Computed values

NaTlO2 in No. 141, zinc substituting for sodium, 1 in 8 by DFT-r2SCAN -> calculated largest Eg near the Fermi energy 0.558 eV, calculated HOMO-LUMO energy gap ΔEHL 0.000 eV
SnGeSi4 in No. 119, bismuth substituting for tin, 1 in 5 by DFT-HSE06 -> calculated largest Eg near the Fermi energy 0.730 eV, calculated HOMO-LUMO energy gap ΔEHL 0.000 eV
YRhF6 in R-3 by DFT-r2SCAN -> calculated largest Eg near the Fermi energy 2.578 eV, calculated HOMO-LUMO energy gap ΔEHL 2.578 eV